{"formula": "FrLuO2", "sg": "P63/mmc", "xc": "HSE", "calculated band gap [eV]": 3.80}
{"formula": "Lu(TeO3)F", "sg": "P21/m", "xc": "r²SCAN", "field gradient Vzz (Lu) [×10²¹ V/m²]": 7.69, "field gradient's asymmetry (Lu)": 0.72, "quadrupole coupling size (Lu) [MHz]": 649, "highest NQR line (Lu) [MHz]": 131, "field gradient Vzz (Te) [×10²¹ V/m²]": -43.9, "field gradient's asymmetry (Te)": 0.25}